Calculated properties

When NiMg₂O₃ (C2/m, no. 12) is calculated with r2SCAN+U, the volume of the unit cell (24 atoms) is 221.5 Å³.
When HgCd₂S₂Te (Cm, no. 8) is calculated with Stillinger-Weber (force field), the volume of the unit cell (Z = 2) is 331.4 Å³ and the volume per atom is 27.62 Å³.
When rock-salt rubidium chloride is calculated with CHGNet 0.3.0 (machine-learned potential), the volume of the unit cell (Z = 4) is 299.2 Å³.
We ran GGA-PBE on MoWTiC₂ (R3m, no. 160) and found that its volume of the unit cell (hexagonal axes) is 176.2 Å³ and its number of atoms in the cell is 15.
We ran HSE06 on rock-salt ytterbium arsenide and found that its volume of the unit cell (Z = 4) is 194.5 Å³.
We ran GGA-PBEsol on HfTiIr6 (Fm-3m) and found that its volume of the unit cell is 467.2 Å³ and its number of formula units Z is 4.
When Tl₃SbS₃ (R3m, no. 160) is calculated with GGA-PBEsol, the volume of the unit cell (hexagonal axes) is 561.2 Å³ and the number of atoms in the cell is 21.
We ran GGA-PBEsol on CoRuNi2Ge4 (Pm) and found that its volume of the unit cell is 107.2 Å³ and its number of atoms in the cell is 8.
We ran HSE06 on AuHgNi₁₀ (C2/m, no. 12) (remark: doubtful: the cell isn't fully relaxed) and found that its volume of the unit cell is 303.1 Å³ and its number of formula units Z is 2.
When Hf₂GeO₂ (P-1, no. 2) is calculated with r²SCAN, the volume of the unit cell (80 atoms) is 1163 Å³.
When Hg2TaF6 (Cmmm) is calculated with r2SCAN+rVV10, the volume of the unit cell is 295.2 Å³ and the number of atoms in the cell is 18.
When AlPtBiSe₄ (P2₁/m, no. 11) is calculated with r2SCAN+rVV10, the volume of the unit cell (Z = 2) is 373.8 Å³.
We ran r²SCAN on RuScSr₂O₆ (P2₁/c, no. 14) and found that its volume of the unit cell is 253.0 Å³ and its number of formula units Z is 2.
We ran HSE06+D3(BJ) on β-O (R-3m) and found that its volume of the unit cell (hexagonal axes, 6 atoms) is 116.8 Å³.
When chalcopyrite CuGaS2 (I-42d) is calculated with HSE06, the volume of the unit cell (16 atoms) is 303.0 Å³.
We ran r2SCAN+D3(BJ) on TlOCl (Pmmn) and found that its volume of the unit cell (6 atoms) is 126.5 Å³.
We ran optPBE-vdW on SnFeMnV (F-43m, no. 216) and found that its volume of the unit cell (16 atoms) is 215.1 Å³.
When Ru₅CoLu₂B₄ (Cmmm, no. 65) is calculated with rSCAN, the volume of the unit cell is 299.7 Å³ and the number of formula units Z is 2.
When SnPt₅CsTe₂ (Cmcm, no. 63) is calculated with r²SCAN, the volume of the unit cell is 831.2 Å³ and the number of formula units Z is 4.
We ran r2SCAN+rVV10 on NaCaSb (F-43m) and found that its volume of the unit cell is 394.3 Å³ and its number of atoms in the cell is 12.
When ZrTeSe (P3m1, no. 156) is calculated with HSE06, the volume of the unit cell is 91.95 Å³ and the number of atoms in the cell is 3.
We ran MACE-MPA-0+D3(BJ) (machine-learned potential) on Bi4Sn3O12 (I4/mmm) and found that its volume of the unit cell is 525.8 Å³ and its number of atoms in the cell is 38.
We ran PET-OMat-S (machine-learned potential) on NiCoRuSi₆ (Imm2, no. 44) and found that its volume of the unit cell (18 atoms) is 248.9 Å³.
When IF₃ (iodine trifluoride) (Cmc2₁, no. 36) is calculated with rev-vdW-DF2, the volume of the unit cell is 283.1 Å³ and the number of atoms in the cell is 16.
We ran r²SCAN on ScAl3O6 (R3) and found that its volume of the unit cell (hexagonal axes, 30 atoms) is 276.3 Å³.
When C10H15Cl (P-1) is calculated with r2SCAN+rVV10, the volume of the unit cell (52 atoms) is 410.8 Å³.
When LiC (Immm, no. 71) is calculated with WC, the volume of the unit cell (Z = 4) is 92.02 Å³.
When RuZrLaKO₆ (F-43m, no. 216) is calculated with MACE-MPA-0 (machine-learned potential), the volume of the unit cell is 536.7 Å³ and the number of atoms in the cell is 40.
We ran vdW-DF-cx on La2Ag3Ni (Pmm2) and found that its volume of the unit cell (6 atoms) is 135.2 Å³ and its volume per atom is 22.53 Å³.
When Zr₂S (P6₃/mmc, no. 194) is calculated with GFN1-xTB (tight binding), the volume of the unit cell is 148.7 Å³ and the number of formula units Z is 2.
When MAX-phase GaMo₂C is calculated with PET-MAD-S 1.6 (machine-learned potential), the volume of the unit cell is 106.3 Å³, the number of atoms in the cell is 8 and the volume per atom is 13.28 Å³.
We ran r²SCAN on Al₂Ni₃Ta (P4/mmm, no. 123) and found that its volume of the unit cell is 74.88 Å³ and its number of atoms in the cell is 6.